{"compound": "PtTi2O6", "space_group": "Pnnm", "method": "r²SCAN", "magnetic moment per formula unit [μB]": 0.00}
{"compound": "CdZn2S3", "space_group": "Cc", "method": "r²SCAN", "total magnetization [μB per formula unit]": 0.00}
{"compound": "TiPt2Se4Te2", "space_group": "P-3m1", "method": "r²SCAN", "magnetic moment [μB per formula unit]": 0.23}
{"compound": "Sr2Nb5O9", "space_group": "P4/mmm", "method": "r2SCANh", "magnetic moment [μB/formula unit]": 0.20}
{"compound": "Ta9Sn3N4", "space_group": "P63/mcm", "method": "GGA-PBEsol", "total spin moment [μB per formula unit]": 0.00}
{"compound": "TiReB3", "space_group": "Cmcm", "method": "GGA-PBEsol", "net moment [μB/formula unit]": 0.00}
{"compound": "FeCoNi2", "space_group": "P-3m1", "method": "r²SCAN", "remark": "another spin order may be lower", "magnetic moment [μB per formula unit]": 5.99}
{"compound": "CaGaSnN3", "space_group": "R3m", "method": "r²SCAN", "total magnetization [μB per formula unit]": 0.00}